GaAlN2 (space group R3m) (-1% uniaxial strain along [1-100]) was studied in PBEsol, where its V/N equals 10.9 Å³/atom.

orthorhombic CsInSiO₄ (space group Pna2₁) was studied in r2SCAN+rVV10, where its heat of formation equals -2.41 eV atom⁻¹.

triclinic Cs₃CuCoO₅ (space group P1) was studied in r²SCAN, where its ρ_calc equals 4.46 g cm⁻³, its energy relative to the most stable decomposition products equals 36 meV per atom and its crystal binding energy relative to isolated atoms equals 3.79 eV atom⁻¹.

Within r²SCAN, tetragonal LiSrN (space group P4₂/mmc) is found to have a clamped-ion permittivity ε∞ computed with the r2SCAN functional of 5.84.

Within HSE06@PBE, trigonal GaBP₂ (space group P3m1) (+2% biaxial strain in the (0001) plane) is found to have a theoretical band gap Eg of 1.22 eV.

Within LDA, a 2D sheet of rhombohedral GeBi₂Te₄ (space group R3m) (1 layer) is found to have a theoretical direct band gap of 0.559 eV. Measurements on bulk GeBi2Te4 (trigonal, R-3m) find a band gap of 0.19 eV.

tetragonal ordered Ge₀.₇₅Si₀.₂₅ (space group P4̄m2) (+4.5% uniaxial strain along [001], other dimensions held) was studied in PBEsol, where its energy difference ΔE with respect to the unstrained lattice equals 16.90 meV per atom and its uniaxial stress σ (positive in tension) equals 5.390 GPa.

Ca2CdSb (space group Amm2) was studied in PET-OMAD-S (machine-learned potential), where its G_Hill equals 21.71 GPa, its VRH Young's modulus equals 54.79 GPa, its Poisson's ratio (Voigt–Reuss–Hill average) equals 0.262, its longitudinal acoustic velocity (polycrystalline average) equals 3.854 km s⁻¹, its isotropic aggregate VS equals 2.189 km s⁻¹ and its Debye temperature from elastic constants equals 236.4 K.